Computed values

Formula  Symmetry  Theory  Remark  Result
AgGeSb  P213  hybrid DFT (HSE06)  doubtful: this method may have relaxed the cell to another structure than the given one  volume of the conventional unit cell 282.9 Å³; number of formula units Z 4; volume per atom 23.58 Å³
cubic Po<sub>2</sub>SO<sub>3</sub>  Pn-3m, No. 224  DFT (LDA)  -  volume of the unit cell 198.0 Å³; number of formula units Z 2
tetragonal BaCaSe<sub>2</sub>  P4/mmm, No. 123  DFT (LDA)  -  cell volume 120.2 Å³; number of formula units Z 1
orthorhombic InGa<sub>3</sub>P<sub>3</sub>As  Amm2, No. 38  GFN1-xTB (tight binding)  -  unit-cell volume 374.3 Å³; number of formula units Z 2
tetragonal Ge<sub>4</sub>C  I-4m2, No. 119  PET-MAD-S 1.6 (machine-learned potential)  -  volume of the conventional unit cell (20 atoms) 357.7 Å³
orthorhombic MoRuCoSi<sub>3</sub>  Pmm2, No. 25  PET-OMat-S (machine-learned potential)  -  unit-cell volume (6 atoms) 88.56 Å³
tetragonal Sc<sub>4</sub>Au<sub>6</sub>LiCu  I4mm, No. 107  DFT (PBEsol)  -  unit cell volume 415.6 Å³; number of formula units Z 2; volume per atom 17.32 Å³
hexagonal CaZnGe  P6<sub>3</sub>/mmc, No. 194  DFT (r2SCAN)  -  volume of the conventional unit cell 263.0 Å³; number of atoms in the cell 12
rhombohedral MoB<sub>2</sub>S<sub>4</sub>  R-3m, No. 166  r²SCAN+rVV10  -  unit cell volume (hexagonal axes, 42 atoms) 653.5 Å³
tetragonal Li<sub>2</sub>CaTiO<sub>4</sub>  I-42m, No. 121  sX-LDA  -  unit cell volume 164.7 Å³; number of formula units Z 2
monoclinic Ba<sub>8</sub>Au<sub>5</sub>  C2/m, No. 12  DFT (r2SCAN)  -  volume of the conventional unit cell 1194 Å³; number of atoms in the cell 26
orthorhombic Sc<sub>3</sub>SiS<sub>2</sub>  Immm, No. 71  SevenNet-0 (machine-learned potential)  -  cell volume (Z = 2) 226.0 Å³; volume per atom 18.84 Å³
rock-salt CsCl  Fm-3m  DFT (r2SCAN)  -  unit cell volume (Z = 4) 341.6 Å³
antifluorite lithium telluride  -  PET-OMat-S+D3(BJ) (machine-learned potential)  -  volume of the conventional unit cell 254.5 Å³; number of formula units Z 4; volume per atom 21.20 Å³
trigonal TlCrTe<sub>2</sub>  P-3m1, No. 164  r²SCAN+rVV10  -  cell volume (4 atoms) 113.7 Å³
tetragonal Mo<sub>2</sub>MnB<sub>2</sub>  P4/mbm, No. 127  DFT (r2SCAN)  -  unit cell volume 106.6 Å³; number of atoms in the cell 10
monoclinic ordered InSn<sub>0.5</sub>Ge<sub>0.5</sub>Te<sub>2</sub>  P2/m, No. 10  DFT (PBEsol)  -  unit cell volume (8 atoms) 230.6 Å³
trigonal CoSbS (cobalt antimony sulfide)  P3m1, No. 156  DFT (r2SCAN)  -  unit-cell volume 60.69 Å³; number of formula units Z 1
monoclinic SbAsSe<sub>3</sub>  P2<sub>1</sub>/c, No. 14  r²SCAN+rVV10  -  volume of the conventional unit cell 552.2 Å³; number of atoms in the cell 20
U2Ru2Sn  P4/mbm  DFT (PBEsol)  -  cell volume V 191.6 Å³; number of formula units Z 2; volume per atom 19.16 Å³
monoclinic TiCo<sub>5</sub>  Cm, No. 8  EAM (force field)  -  conventional cell volume 145.5 Å³; number of atoms in the cell 12
In5P3As2  I-4m2  DFT (PBE)  -  conventional cell volume 553.7 Å³; number of atoms in the cell 20
cubic TlFe<sub>2</sub>O<sub>4</sub>  Fd-3m, No. 227  r²SCAN+U  -  unit cell volume (56 atoms) 708.4 Å³
monoclinic Nb<sub>2</sub>Co<sub>3</sub>Ir<sub>3</sub>  Pm, No. 6  DFT (r2SCAN)  -  cell volume V 109.7 Å³; number of formula units Z 1
cubic CrCo<sub>3</sub>  Pm-3m, No. 221  r²SCAN-L  -  volume of the unit cell 41.19 Å³; number of atoms in the cell 4
hexagonal CsIF<sub>2</sub>  P6<sub>3</sub>/mmc, No. 194  PBEsol+D3(BJ)  -  volume of the unit cell 247.6 Å³; number of atoms in the cell 8; volume per atom 30.96 Å³
orthorhombic Si<sub>2</sub>N<sub>3</sub>H (silicon nitride imide)  Cmc2<sub>1</sub>, No. 36  DFT (r2SCAN)  -  unit cell volume 240.2 Å³; number of atoms in the cell 24
monoclinic Ba<sub>6</sub>Sr<sub>5</sub>Ca  C2/m, No. 12  PET-OMat-S (machine-learned potential)  -  unit-cell volume (24 atoms) 1398 Å³; volume per atom 58.24 Å³
triclinic Mg<sub>2</sub>MoO<sub>5</sub>  P-1, No. 2  DFT (r2SCAN)  -  unit cell volume 393.0 Å³; number of atoms in the cell 32; volume per atom 12.28 Å³
monoclinic Hf<sub>6</sub>Zr<sub>2</sub>C<sub>4</sub>N  C2/m, No. 12  hybrid DFT (HSE06)  -  unit cell volume (26 atoms) 394.5 Å³
tetragonal Sn<sub>2</sub>OF<sub>2</sub>  P4<sub>2</sub>/nmc, No. 137  SevenNet-l3i5 (machine-learned potential)  -  unit cell volume (20 atoms) 361.4 Å³; volume per atom 18.07 Å³
tetragonal CsKAgInCl<sub>6</sub>  P4<sub>2</sub>/mmc, No. 131  DFT (PBEsol)  -  cell volume V (Z = 2) 556.7 Å³